Simulation summary

According to r²SCAN+D3(BJ)-ATM, Lu₂VAsO₈ [I4̄m2] has an ε(0) of 10.3. At the GGA-PBEsol level, ZnHgTi2O6 [R3] (-1.2% uniaxial strain along [0001]) shows an ε(0) of 29.7. At the r²SCAN level, Na₂Cd₃(P₂O₇)₂ [P1̄] shows an ε(0) of 7.8. At the GGA-PBEsol level, InGaAl3P5 [Imm2] (-0.5% biaxial strain in the (001) plane) shows an ε(0) of 11.5. According to r²SCAN and r²SCAN+rVV10, Ba2P2S6 [P21/c] has an ε(0) of 8.5. At the r²SCAN level, Mg₂ZnAs₂ [P3m1] shows an ε(0) of 26.1. At the GGA-PBEsol level, SrZrO₂S [P4mm] shows an ε(0) of 14.9. According to r²SCAN, Be₂C₃ [Pnnm] ([010] axis strained uniaxially by +3.6%) has an ε(0) of 14.1. At the r²SCAN level, Ba₄Ga₂O₇ [P2₁/c] shows an ε(0) of 23.7. At the r²SCAN+U and HSE06 level, FeTi2O2(PO4)2 [P21/c] shows an ε(0) of 11.7. At the GGA-PBEsol level, K₂LaBiTe₄ [P2/m] shows an ε(0) of 20.9. According to GGA-PBEsol, ilmenite CdSnO₃ [R3̄] (remark: doubtful) has an ε(0) of 12.8.